Simulation summary

Cl4 I1 Tl5 in C2/m; r2SCAN+rVV10; E above hull 37 meV atom⁻¹; cohesive energy of the solid 2.93 eV per atom; D_calc 6.41 g/cm^3; energy of formation including the spin-orbit interaction -0.993 eV per atom
Pb2CmSbO6 in C2/c; r2SCAN; E above hull 26 meV atom⁻¹; cohesive energy of the solid 4.87 eV per atom; D_calc 9.71 g/cm^3; total magnetic moment 0.00 μB per formula unit; energy of formation including the spin-orbit interaction -1.894 eV per atom
C18H20CoN4O6 in P-1; r2SCAN+rVV10; E above hull 137 meV atom⁻¹; cohesive energy of the solid 4.98 eV per atom; D_calc 1.71 g/cm^3
F6 Na1 W1 in C2/m; r2SCAN+U; E above hull 0.0 meV atom⁻¹; D_calc 3.95 g/cm^3
Al1 Na1 O7 P2 in P2_1/c; r2SCAN; E above hull 0.0 meV atom⁻¹; cohesive energy of the solid 5.53 eV per atom; D_calc 3.10 g/cm^3; vs expt.: Al1 Na1 O7 P2 (phase not stated): density = 3.103 g/cm³ (monoclinic, X-ray density)
C6H4Cl8N2P4 in P2_1/c; r2SCAN+rVV10; E above hull 158 meV atom⁻¹; cohesive energy of the solid 4.14 eV per atom; D_calc 1.94 g/cm^3
Ca6NbO8 in Fm-3m; r2SCAN; E above hull 53 meV atom⁻¹; cohesive energy of the solid 5.92 eV per atom; D_calc 3.58 g/cm^3
Re4Xe3O10F14 in P-1; r2SCAN+rVV10; E above hull 136 meV atom⁻¹; cohesive energy of the solid 4.01 eV per atom; D_calc 5.20 g/cm^3; energy of formation including the spin-orbit interaction -1.650 eV per atom
RbCoAsCl6 in C2; r2SCAN+U+rVV10; E above hull 70 meV atom⁻¹; D_calc 2.79 g/cm^3
H2SeO3 in P212121; r2SCAN+rVV10; E above hull 0.0 meV atom⁻¹; cohesive energy of the solid 3.57 eV per atom; D_calc 3.27 g/cm^3; vs expt.: density = 3 g/cm³ (288 K)
K6 Ni1 O8 Si2 in P-1; r2SCAN+U; E above hull 27 meV atom⁻¹; D_calc 2.78 g/cm^3
Cs2YNpO6 in R-3m; r2SCAN; E above hull 88 meV atom⁻¹; cohesive energy of the solid 5.47 eV per atom; D_calc 6.15 g/cm^3; energy of formation including the spin-orbit interaction -2.822 eV per atom
Ga1 S1 in P-6m2; r2SCAN+rVV10; E above hull 0.0 meV atom⁻¹; cohesive energy of the solid 3.83 eV per atom; D_calc 3.92 g/cm^3; vs expt.: Ga1 S1 (P63/mmc): density = 3.86 g/cm³ (298 K)